DFT results

1. C$_{12}$H$_{16}$N$_{2}$O$_{12}$ [P-1]: r²SCAN+rVV10 calculated VBM–CBM gap 3.14 eV
2. Pt$_{9}$Mn$_{2}$Nb [P4/mmm]: r²SCAN + spin-orbit coupling magnetic anisotropy constant K -1.68 MJ/m³, MCA energy -0.96 meV per magnetic atom, spin-only magnetisation 0.64 T
3. Sr$_{4}$Ba$_{3}$O$_{7}$ [Immm], $\mathrm{K_{Ba}}$ center, site 4i at 0 0 0.15: r²SCAN with HSE06 band edges (remark: further charges may be stable) ZPL position for electron capture by a center of charge 0 3.29 eV, lattice reorganization energy λ (e⁻ capture, initial q = 0) 0.76 eV, mean phonon energy of the q → q − 1 electron-capture transition with q = 0 41 meV, HR factor S, lower limit (e⁻ capture, charge state 0) 18.5, classical barrier for nonradiative electron capture in the 0 charge state 2.11 eV, emission peak energy for radiative electron capture in charge state 0 2.53 eV
4. (11-20) TiMgF$_{6}$ surface [R-3], a half layer of F termination above a half layer of F and F, from the bulk band edges: r2SCAN meta-GGA VBM depth below vacuum 10.70 eV